DFT results

DFT-r2SCAN run on La4RuIn2 [#11] finished: La 5d PDOS per atom integrated over occupied states = 2.1, band center ε_5d − E_F of occupied La states = -1.60 eV, La 4f PDOS per atom integrated over occupied states = 0.2, band center ε_4f − E_F of occupied La states = -1.40 eV, Ru 4d PDOS per atom integrated over occupied states = 7.3, band center ε_4d − E_F of occupied Ru states = -2.22 eV
DFT-r2SCAN run on SrCa7Mg5 [#44] finished: density of electronic states at ε_F = 0.83 per eV per atom